DFT results

Calculations on the francium lithium rhodium fluoride Fr$_2$LiRh$_3$F$_{12}$ (R$\bar{3}$m) with r2SCAN yield a unit cell volume (hexagonal axes) of 848.3 Å³, a number of atoms in the cell of 54 and a volume per atom of 15.71 Å³.
With PBEsol, we obtain for AgCuHgSiSe$_4$ (I$\bar{4}$) a cell volume V (Z = 2) of 375.9 Å³ and a volume per atom of 23.49 Å³.
With HSE06, we obtain for intermetallic ScPt$_6$Cu (P4/mmm) a volume of the conventional unit cell of 120.2 Å³, a number of formula units Z of 1 and a volume per atom of 15.02 Å³.
Calculations on (NS$_2$Cl$_4$)$_2$(SO$_4$) (C2) with r2SCAN+D4 yield a unit-cell volume of 802.9 Å³ and a number of atoms in the cell of 38.
With PBEsol, we obtain for the hafnium vanadium oxide HfVO$_4$ (I$\bar{4}$m2) a unit cell volume (Z = 2) of 148.6 Å³.
Calculations on the sodium lithium magnesium sulfide NaLiMgS$_2$ (P3m1) with HSE06 yield a unit cell volume (5 atoms) of 97.60 Å³ and a volume per atom of 19.52 Å³.
Calculations on stannite Ag2ZnGeS4 with PET-OMat-S (machine-learned potential) yield a unit cell volume of 352.7 Å³ and a number of atoms in the cell of 16.
With r2SCAN+U, we obtain for the nickel fluoride Ni$_2$F$_7$ (Imma) a cell volume (Z = 4) of 436.0 Å³ and a volume per atom of 12.11 Å³.